Computed values

Q: What does HISS give for LiCrSe$_2$ in R$\bar{3}$m?
A: The magnetization M is 0.75 μB per atom.

Q: What does hybrid DFT (HSE06) give for Ti$_8$Mn$_3$Ag in P4/mmm?
A: The average volume per atom is 15.2 Å³ per atom.

Q: What does DFT (r2SCAN) give for Sc$_3$NiPd$_2$Al$_3$ in P$\bar{6}$2m?
A: The mean Sc Bader volume is 11.1 Å^3, the mean Ni Bader volume is 26.2 Å^3, the mean Pd Bader volume is 27.9 Å^3 and the mean Al Bader volume is 12.3 Å^3.

Task: estimate the r²SCAN+rVV10 result for HfZr$_2$S$_6$ in C2/m.
Answer: 11 component of the elastic stiffness tensor in Voigt notation 38.2 GPa, 12 component of the elastic stiffness tensor in Voigt notation 15.4 GPa, 13 component of the elastic stiffness tensor in Voigt notation 28.9 GPa, 22 component of the elastic stiffness tensor in Voigt notation 146 GPa, 23 component of the elastic stiffness tensor in Voigt notation 21.5 GPa and 33 component of the elastic stiffness tensor in Voigt notation 103 GPa

Task: estimate the r²SCAN+rVV10 with HSE06 band edges result for ScPO$_4$ (110) deposited on TiO$_2$ (100) [P4$_2$/mnm], fit 2.
Answer: valence band offset ΔE$_v$ (positive if lower in the substrate) -0.790 eV and conduction band offset ΔE$_c$ (positive if lower in the substrate) 2.54 eV

Task: estimate the MACE-MPA-0 (machine-learned potential) result for Hf$_3$Sb$_2$ in R$\bar{3}$m.
Answer: formation energy per atom -0.31 eV atom⁻¹

Q: What does DFT (r2SCAN) give for NbCoP in Pnma (remark: metallic, and in good metals electrons carry most of the heat)?
A: The bulk modulus divided by modulus of rigidity is 1.89, the speed of longitudinal sound waves is 7.26 km/s, the shear sound velocity is 4.04 km/s, the average sound speed v$_{avg}$ is 4.50 km/s, the Debye temperature θ$_D$ is 575 K and the amorphous limit of the lattice thermal conductivity is 1.6 W m⁻¹ K⁻¹.

Q: What does DFT (r2SCAN) give for MgTiNi$_{14}$ in P4/mmm?
A: The first-neighbor distance r(Ni–Ni) is 2.44 angstrom, the closest Mg–Ni contact distance is 2.50 angstrom and the closest Ti–Ni contact distance is 2.50 angstrom.

Task: estimate the r²SCAN+rVV10 result for C$_{16}$H$_{13}$Cl$_2$P in P$\bar{1}$.
Answer: E$_{hull}$ 199 meV atom⁻¹, atomisation energy per atom 5.02 eV atom⁻¹ and density ρ 1.45 g/cm3

Task: estimate the r²SCAN+U result for Sr$_{12}$Fe$_7$WO$_{28}$ in P4mm.
Answer: first-step weight loss due to O$_2$ release 0.3 %

Task: estimate the r²SCAN+U result for Mg4NiO5 in C2/m (at 600 K).
Answer: 3rd-order/2nd-order force ratio in percent for thermal displacements with classical statistics 19, 4ph percentage of the scattering rate of heat-carrying modes 13 and percent of lattice heat conduction due to interband phonon tunneling 8

Task: estimate the DD-RSH-CAM result for a silicon-on-sulfur substitution (SiS) in sphalerite (ZnS).
Answer: emission bandwidth at room temperature for hole capture by a center of charge -1 0.39 eV

Q: What does r²SCAN+rVV10 give for the (100) face of LiHoPd$_6$O$_8$ in Pm$\bar{3}$?
A: The specific surface energy is 1.64 J m-2.

Q: What does DFT (PBEsol) give for the (010) face of LuH$_2$O$_2$Cl in P2$_1$/m (d$_{slab}$ = 5.2 Å)?
A: The specific surface energy is 0.61 J m-2.

Task: estimate the PBEsol+DMFT at 600 K with U = 5 eV, paramagnetic result for HfVI$_6$ in P$\bar{3}$1m (u: 5.0, double counting: following, bands: pbesol, kelvin: 600).
Answer: energy gap from paramagnetic DMFT 1.52 eV, largest dynamically screened local magnetic moment along a single axis in the paramagnetic phase (DMFT) 3.01 μB and maximum DMFT instantaneous local moment √⟨m_z²⟩ 3.14 μB

Q: What does r²SCAN+D3(BJ) give for BiSb$_3$S$_4$Te$_2$ in Cm (-1% uniaxial deformation along [010])?
A: The minimum optical phonon frequency ω$_{min}$ at the Γ point (imaginary modes negative) is 37.53 cm⁻¹.